{"compound": "Pd4SiAs", "space_group": "Pnma", "method": "r2SCAN", "occupation n_4d per Pd atom": 9.2, "centre of gravity of the occupied Pd 4d states with respect to the Fermi energy [eV]": -3.72, "occupation n_3p per Si atom": 2.7, "centre of gravity of the occupied Si 3p states with respect to the Fermi energy [eV]": -4.92, "occupation n_4s per As atom": 1.7, "centre of gravity of the occupied As 4s states with respect to the Fermi energy [eV]": -11.83}
{"compound": "La₃RuPd₂", "space_group": "Cmmm", "method": "r2SCAN", "occupation n_4d per Pd atom": 9.3, "centre of gravity of the occupied Pd 4d states with respect to the Fermi energy [eV]": -3.22}
{"compound": "FrIn(SO₄)₂", "space_group": "C2/m", "method": "r2SCAN", "occupation n_2p per O atom": 4.9, "DOS-weighted average of E − E_VBM over occupied O 2p states [eV]": -2.69}
{"compound": "V₃W", "space_group": "P4/mmm", "method": "r2SCAN", "occupation n_3d per V atom": 3.9, "centre of gravity of the occupied V 3d states with respect to the Fermi energy [eV]": -1.47, "occupation n_5d per W atom": 5.1, "centre of gravity of the occupied W 5d states with respect to the Fermi energy [eV]": -2.22}
{"compound": "Tl₂GeTeO₆", "space_group": "R3", "method": "r2SCAN+rVV10", "occupation n_2p per O atom": 5.0, "DOS-weighted average of E − E_VBM over occupied O 2p states [eV]": -3.69}
{"compound": "C₁₂H₁₂NaO₁₂Sm", "space_group": "C222₁", "method": "r2SCAN+rVV10", "occupation n_5d per Sm atom": 1.2, "DOS-weighted average of E − E_VBM over occupied Sm 5d states [eV]": -4.03, "occupation n_1s per H atom": 0.5, "DOS-weighted average of E − E_VBM over occupied H 1s states [eV]": -5.86, "occupation n_2p per C atom": 2.4, "DOS-weighted average of E − E_VBM over occupied C 2p states [eV]": -4.92}
{"compound": "LaIrGa", "space_group": "P6̄2m", "method": "r2SCAN", "occupation n_5d per La atom": 2.2, "centre of gravity of the occupied La 5d states with respect to the Fermi energy [eV]": -2.78, "occupation n_4f per La atom": 0.2, "centre of gravity of the occupied La 4f states with respect to the Fermi energy [eV]": -1.87, "occupation n_5d per Ir atom": 8.0, "centre of gravity of the occupied Ir 5d states with respect to the Fermi energy [eV]": -2.41}
{"compound": "Au₂GeTe", "space_group": "R3̄m", "method": "r2SCAN", "occupation n_5d per Au atom": 9.6, "centre of gravity of the occupied Au 5d states with respect to the Fermi energy [eV]": -4.75, "occupation n_4s per Ge atom": 1.7, "centre of gravity of the occupied Ge 4s states with respect to the Fermi energy [eV]": -8.45, "occupation n_4p per Ge atom": 2.7, "centre of gravity of the occupied Ge 4p states with respect to the Fermi energy [eV]": -3.75}
{"compound": "K2ZrI2Cl4", "space_group": "I4/mmm", "method": "r2SCAN+rVV10", "occupation n_3p per K atom": 6.0, "DOS-weighted average of E − E_VBM over occupied K 3p states [eV]": -12.56, "occupation n_4d per Zr atom": 2.5, "occupation n_5p per I atom": 5.4, "DOS-weighted average of E − E_VBM over occupied I 5p states [eV]": -0.90, "occupation n_3p per Cl atom": 5.5}
{"compound": "NbFe4Sn", "space_group": "F-43m", "method": "r2SCAN", "occupation n_4d per Nb atom": 4.4, "centre of gravity of the occupied Nb 4d states with respect to the Fermi energy [eV]": -2.53, "occupation n_3d per Fe atom": 6.8, "centre of gravity of the occupied Fe 3d states with respect to the Fermi energy [eV]": -2.53, "occupation n_5s per Sn atom": 1.3, "centre of gravity of the occupied Sn 5s states with respect to the Fermi energy [eV]": -8.63}
{"compound": "Cs₂BaCu₂Cl₆", "space_group": "C2/m", "method": "r2SCAN+rVV10", "occupation n_3p per Cl atom": 5.7, "DOS-weighted average of E − E_VBM over occupied Cl 3p states [eV]": -3.57}
{"compound": "W₄Co₂C", "space_group": "Fd3̄m", "method": "r2SCAN", "occupation n_5d per W atom": 4.9, "centre of gravity of the occupied W 5d states with respect to the Fermi energy [eV]": -3.48, "occupation n_3d per Co atom": 7.8, "centre of gravity of the occupied Co 3d states with respect to the Fermi energy [eV]": -2.48, "occupation n_2p per C atom": 3.3, "centre of gravity of the occupied C 2p states with respect to the Fermi energy [eV]": -5.89}
{"compound": "CaAu₄Ga₂Al", "space_group": "R3̄m", "method": "r2SCAN", "occupation n_5d per Au atom": 9.6, "centre of gravity of the occupied Au 5d states with respect to the Fermi energy [eV]": -5.25, "occupation n_4s per Ga atom": 1.5, "centre of gravity of the occupied Ga 4s states with respect to the Fermi energy [eV]": -6.25, "occupation n_4p per Ga atom": 2.4, "centre of gravity of the occupied Ga 4p states with respect to the Fermi energy [eV]": -3.45}
{"compound": "Ca₈Zn₂Ga", "space_group": "Cm", "method": "r2SCAN", "occupation n_3d per Zn atom": 10, "centre of gravity of the occupied Zn 3d states with respect to the Fermi energy [eV]": -7.19, "occupation n_4s per Ga atom": 1.7, "centre of gravity of the occupied Ga 4s states with respect to the Fermi energy [eV]": -5.73, "occupation n_4p per Ga atom": 3.8, "centre of gravity of the occupied Ga 4p states with respect to the Fermi energy [eV]": -1.15}
{"compound": "Ti₄GeSi₃", "space_group": "P2₁/m", "method": "r2SCAN", "occupation n_3p per Si atom": 3.0, "centre of gravity of the occupied Si 3p states with respect to the Fermi energy [eV]": -3.95}
{"compound": "Tb(NO₃)₃", "space_group": "P2₁/c", "method": "r2SCAN+rVV10", "occupation n_5d per Tb atom": 1.2, "DOS-weighted average of E − E_VBM over occupied Tb 5d states [eV]": -4.18, "occupation n_2p per N atom": 1.8, "DOS-weighted average of E − E_VBM over occupied N 2p states [eV]": -7.56, "occupation n_2p per O atom": 4.4, "DOS-weighted average of E − E_VBM over occupied O 2p states [eV]": -3.00}
{"compound": "C10H8N2O2S2Sn", "space_group": "P-1", "method": "r2SCAN+rVV10", "occupation n_5p per Sn atom": 1.4, "DOS-weighted average of E − E_VBM over occupied Sn 5p states [eV]": -2.48, "occupation n_2p per C atom": 2.6, "DOS-weighted average of E − E_VBM over occupied C 2p states [eV]": -5.34, "occupation n_2p per O atom": 4.5, "DOS-weighted average of E − E_VBM over occupied O 2p states [eV]": -3.62}
{"compound": "La3Ni2Si7", "space_group": "Cmmm", "method": "r2SCAN", "occupation n_5d per La atom": 2.5, "centre of gravity of the occupied La 5d states with respect to the Fermi energy [eV]": -3.09, "occupation n_4f per La atom": 0.2, "centre of gravity of the occupied La 4f states with respect to the Fermi energy [eV]": -1.84, "occupation n_3d per Ni atom": 8.8, "centre of gravity of the occupied Ni 3d states with respect to the Fermi energy [eV]": -2.64}
{"compound": "BaPt₂ZnSn", "space_group": "I4̄m2", "method": "r2SCAN", "occupation n_5p per Ba atom": 6.0, "centre of gravity of the occupied Ba 5p states with respect to the Fermi energy [eV]": -13.33, "occupation n_5d per Pt atom": 9.3, "centre of gravity of the occupied Pt 5d states with respect to the Fermi energy [eV]": -3.15, "occupation n_3d per Zn atom": 10, "centre of gravity of the occupied Zn 3d states with respect to the Fermi energy [eV]": -7.30}
{"compound": "Ba₂LaF₈", "space_group": "Immm", "method": "r2SCAN", "occupation n_5p per Ba atom": 5.9, "centre of gravity of the occupied Ba 5p states with respect to the Fermi energy [eV]": -8.45, "occupation n_5d per La atom": 0.9, "centre of gravity of the occupied La 5d states with respect to the Fermi energy [eV]": -2.19, "occupation n_4f per La atom": 0.2, "centre of gravity of the occupied La 4f states with respect to the Fermi energy [eV]": -1.31}
{"compound": "Hf2Be17", "space_group": "R-3m", "method": "r2SCAN", "occupation n_5d per Hf atom": 2.9, "centre of gravity of the occupied Hf 5d states with respect to the Fermi energy [eV]": -2.40}
{"compound": "Pd9Ga2Bi", "space_group": "P4/mmm", "method": "r2SCAN", "occupation n_6s per Bi atom": 1.7, "centre of gravity of the occupied Bi 6s states with respect to the Fermi energy [eV]": -11.13, "occupation n_6p per Bi atom": 2.9, "centre of gravity of the occupied Bi 6p states with respect to the Fermi energy [eV]": -4.59}
{"compound": "La4SbNSe2", "space_group": "Cmcm", "method": "r2SCAN+rVV10", "occupation n_5d per La atom": 1.8, "centre of gravity of the occupied La 5d states with respect to the Fermi energy [eV]": -2.82, "occupation n_4f per La atom": 0.2, "centre of gravity of the occupied La 4f states with respect to the Fermi energy [eV]": -2.46, "occupation n_5s per Sb atom": 1.5, "centre of gravity of the occupied Sb 5s states with respect to the Fermi energy [eV]": -9.06}
{"compound": "BaZr2S4", "space_group": "Cmcm", "method": "r2SCAN", "occupation n_5p per Ba atom": 6.0, "centre of gravity of the occupied Ba 5p states with respect to the Fermi energy [eV]": -13.92, "occupation n_4d per Zr atom": 2.9, "occupation n_3p per S atom": 4.8, "centre of gravity of the occupied S 3p states with respect to the Fermi energy [eV]": -4.46}